DFT results

r2SCAN+U gives Ag2CrReO6 (space group R-3, no. 148) a magnetic moment per formula unit of 0.00 μB.

r2SCAN predicts that Mo4Cr4Re4Si23 (space group C2, no. 5) has a net moment per formula unit of 0.00 μB.

r2SCAN gives K4V2O7 (space group C2) a total magnetic moment per formula unit of 0.00 μB.

rVV10 predicts that Zr2VS4Te2 (space group Cm, no. 8) (remark: another spin order may be lower) has a magnetic moment of 1.26 μB/formula unit.

PBE predicts that VSi (space group I41/amd, no. 141) has a magnetic moment of 0.00 μB per formula unit.

r2SCAN+rVV10 predicts that vacancy-ordered double perovskite cesium hexaiodoplatinate has a magnetic moment per formula unit of 0.00 μB.

PBE predicts that La2Mn3FeSi4 (space group P-4m2) has a magnetic moment of 6.1 μB/formula unit.

r2SCAN+rVV10 predicts that ZrNbMoS5 (space group Cmc21, no. 36) has a magnetic moment of 0.00 μB per formula unit.

r2SCAN predicts that TmCuW2O8 (space group P-1, no. 2) (remark: 4f moments left out) has a net magnetic moment of 0.00 μB/formula unit.

r2SCAN gives Mg3NiPt12 (space group P4/mmm) a total magnetic moment of 0.00 μB/formula unit.

PBEsol predicts that beta-tungsten disilicide has a magnetic moment of 0.00 μB per formula unit.

PBE predicts that LaMnSn2 (space group Cmcm, no. 63) (remark: another spin order may be lower) has a magnetic moment of 3.03 μB per formula unit.

HSE06+D3 predicts that C28H2O2N28S12 (space group P-1, no. 2) has a magnetic moment of 0.00 μB/formula unit.

HSE06 gives FeAu (space group R-3m, no. 166) (remark: another spin order may be lower) a net magnetic moment per formula unit of 3.32 μB.

HSE06+D3 predicts that yttrium(III) iodide (space group R-3, no. 148) has a magnetic moment of 0.00 μB per formula unit.

r2SCAN gives MgGa4SnTe4I4 (space group P3m1, no. 156) a net magnetic moment per formula unit of 0.00 μB.

rev-vdW-DF2 predicts that TiMoZrS3Se3 (space group R3) (remark: another spin order may be lower) has a total spin moment of 0.77 μB per formula unit.

r2SCAN gives Fe7Zn (space group Fm-3m, no. 225) a total magnetic moment of 19.18 μB/formula unit.

WC gives Mn2RhGe (space group P4/mmm) (remark: doubtful: the result may owe much to the strain of another method's geometry; other calculations of this phase find no net moment) a total spin moment per formula unit of 6.02 μB.

r2SCAN predicts that Ti3TaS4 (space group P-6m2) has a magnetic moment of 0.00 μB per formula unit.

r2SCAN gives Na4CuO4 (space group Cmcm, no. 63) a magnetic moment per formula unit of 0.00 μB.

HSE06 gives CrGeTe2 (space group Pnnm, no. 58) (remark: another spin order may be lower) a total magnetic moment of 4.0 μB per formula unit.

r2SCAN gives Ag4CdGe2S7 (space group Cc, no. 9) a total spin moment per formula unit of 0.00 μB.

PBEsol+SOC gives natrochalcite-type RbH3Cu2S2O10 (remark: not the ground state) a total spin moment per formula unit of 2.00 μB.

r2SCAN+rVV10 predicts that NaGeN (space group P63mc) has a magnetic moment of 0.00 μB/formula unit.

r2SCANh predicts that NaAgAl2S4 (space group Pc, no. 7) has a total magnetic moment of 0.00 μB per formula unit.

BLYP gives lithium ruthenate (space group Immm, no. 71) (remark: another spin order may be lower) a magnetic moment per formula unit of 1.27 μB.

HSE06 gives gallium vanadate (space group I-4, no. 82) a magnetic moment of 0.00 μB/formula unit.

r2SCAN+rVV10 gives CsTmBr4 (space group C2/c, no. 15) (remark: 4f moments left out) a magnetic moment of 0.00 μB/formula unit.

r2SCAN gives KAg3Bi2O6 (space group C2) a total magnetic moment per formula unit of 0.00 μB.

r2SCAN predicts that Sr2Ho3Ir4Ge4Si6 (space group P4/mbm) (remark: 4f moments left out) has a total spin moment of 0.00 μB per formula unit.

r2SCAN predicts that V2WMoS8 (space group P-6m2, no. 187) (remark: another spin order may be lower) has a total magnetic moment per formula unit of 1.92 μB.